compound & symmetry & system & theory & remark & result \\
\hline
Sc$_4$Sb$_2$PSe & P4/mmm, No. 123 & - & LDA & - & density of states within about 0.2 eV of the Fermi energy 0.295 states/eV per atom \\
Zr3W & Immm & - & MN15-L & - & density of states within about 0.2 eV of the Fermi energy 1.032 states/eV per atom; mean Fermi velocity ⟨v$_F$⟩ 3.835 10⁵ m/s \\
HfN (hafnium nitride) & P6$_3$/mmc, No. 194 & initial space group P63/mmc & LDA & - & density of states within about 0.2 eV of the Fermi energy 0.265 states/eV per atom \\
CaZnGa$_2$Si & Imm2, No. 44 & - & mBEEF & - & density of states within about 0.2 eV of the Fermi energy 0.201 states/eV per atom \\
BaGe$_3$Si & I4mm, No. 107 & - & r²SCAN & - & density of states within about 0.2 eV of the Fermi energy 0.389 states/eV per atom; polarization-averaged intraband plasma energy 6.272 eV; ab-plane unscreened plasma frequency 7.122 eV; bare c-axis plasma frequency ω$_p$,c 4.067 eV; mean ρ$_0$ × λ over crystal directions 12.61 10⁻¹⁶ Ω m²; in-plane ρλ product 10.48 10⁻¹⁶ Ω m² \\
(110) Mg$_2$ScZn surface & P4mm, No. 99 & 13.3 Å thick layer & r²SCAN & - & density of states within about 0.2 eV of the Fermi energy 0.686 states/eV per atom \\
MnNbO$_3$ & R$\bar{3}$c, No. 167 & ferromagnetically ordered & GGA-PBEsol & - & density of states within about 0.2 eV of the Fermi energy 0.357 states/eV per atom; degree of spin polarisation around E$_F$ -56.57 %; highest spin magnetic moment among all atomic sites 4.201 μ_B \\
FeMgIn$_3$ & Pm$\bar{3}$m, No. 221 & - & GW (G₀W₀@PBEsol) & not the ground state; doubtful & density of states within about 0.2 eV of the Fermi energy 1.345 states/eV per atom \\